Calculated properties

ZrGeTe3 (Pnma)
functional: r²SCAN+rVV10
cell volume V (Z = 4): 638.0 Å³

La4S2TeSeH4 (C2/m)
functional: SevenNet-0 (machine-learned potential)
cell volume V: 471.1 Å³
number of atoms in the cell: 24

TiPtNi2Si4 (Pm)
functional: PBE
cell volume V: 112.0 Å³
number of atoms in the cell: 8

RbNaCd2P2 (P4mm)
functional: PET-MAD-S 1.6 (machine-learned potential)
cell volume V: 155.8 Å³
number of atoms in the cell: 6

WMoSe3S (P3m1)
functional: PBE+D3(BJ)
cell volume V: 114.8 Å³
number of formula units Z: 1
volume per atom: 19.14 Å³

Sc8C4N (R-3m)
functional: r²SCAN
cell volume V (hexagonal axes, 39 atoms): 617.4 Å³

MgCu2-type ScNi2
functional: r²SCAN
cell volume V: 322.3 Å³
number of formula units Z: 8
volume per atom: 13.43 Å³

Ba4Pt2ZnCuSb4 (Imm2)
functional: PBEsol
cell volume V (Z = 2): 693.4 Å³

InAlN2 (P3m1)
functional: r²SCAN
cell volume V: 51.73 Å³
number of formula units Z: 1

AgBiW2O8 (I-4)
functional: r²SCAN
cell volume V (24 atoms): 323.5 Å³
volume per atom: 13.48 Å³

Ca5Zn2In (I4/mcm)
functional: r²SCAN
cell volume V (Z = 4): 972.5 Å³
volume per atom: 30.39 Å³

Hg2Zn3STe4 (Cm)
functional: PET-MAD-S 1.6 (machine-learned potential)
cell volume V: 585.6 Å³
number of formula units Z: 2

TaW2Ag (Fm-3m)
functional: OFR2
cell volume V (Z = 4): 263.0 Å³

BiSbGeO5 (Cm)
functional: r²SCAN
cell volume V (Z = 4): 465.9 Å³

AcInOS2 (P4/nmm)
functional: PBEsol
cell volume V: 216.5 Å³
number of atoms in the cell: 10

Lu2NiZn (Amm2)
functional: r²SCAN
cell volume V: 158.9 Å³
number of atoms in the cell: 8